Task: estimate the DFT-r2SCAN result for ytterbium copper antimonide (YbCuSb) (P6₃/mmc, #194).
Answer: unit cell volume (6 atoms) 133.8 Å³

Task: estimate the r2SCAN+rVV10 result for Cs3KTl2H6 (P-3m1).
Answer: unit cell volume 294.8 Å³ and number of formula units Z 1

Task: estimate the DFT-r2SCAN result for intermetallic Sc₂NiCu (P4/mmm, #123).
Answer: unit cell volume 65.04 Å³ and number of atoms in the cell 4

Task: estimate the PBE+U result for Rb2Cr2Al2O7 (P-3m1).
Answer: unit cell volume (Z = 1) 273.1 Å³ and volume per atom 21.01 Å³

Task: estimate the DFT-r2SCAN result for copper titanium germanide (CuTiGe) (I4/mmm, #139).
Answer: unit cell volume (Z = 4) 173.4 Å³

Q: What does DFT-r2SCAN give for intermetallic Ti₄Ru₃Ag (Pmmm, #47)?
A: The unit cell volume is 120.1 Å³, the number of atoms in the cell is 8 and the volume per atom is 15.01 Å³.

Task: estimate the DFT-r2SCAN result for Be8SeO7 (P3m1).
Answer: unit cell volume 128.3 Å³ and number of atoms in the cell 16

Q: What does LAK give for zirconium niobium carbide (ZrNb₃C₄) (Cmmm, #65)?
A: The unit cell volume is 192.8 Å³ and the number of formula units Z is 2.